DFT results

C3IN (P2_1/m) was studied in DFT-LDA, where its unit cell volume (Z = 2) equals 194.1 Å³.
La15MoO16Se4S8 (Pmm2) was studied in DFT (r2SCAN), where its unit cell volume equals 902.0 Å³ and its number of atoms in the cell equals 44.
Within DFT (r2SCAN), LaPaC2 (R-3m) is found to have a unit cell volume (hexagonal axes, Z = 3) of 219.7 Å³.
Mn6IrPt (P-6m2) was studied in DFT (r2SCAN), where its unit cell volume (8 atoms) equals 92.12 Å³.
Within DFT (PBE), YTaO4 (P2_1/c) is found to have a unit cell volume (Z = 2) of 158.7 Å³.
YMg2Sn3 (Cmmm) was studied in DFT (r2SCAN), where its unit cell volume equals 290.8 Å³ and its number of atoms in the cell equals 12.
Within hybrid DFT (HSE06), RbTaTeO6 (P4_122) is found to have a unit cell volume (36 atoms) of 542.2 Å³ and a volume per atom of 15.06 Å³.
ordered AlP0.5As0.5 (Pmn2_1) was studied in GFN1-xTB (tight binding), where its unit cell volume (8 atoms) equals 171.6 Å³.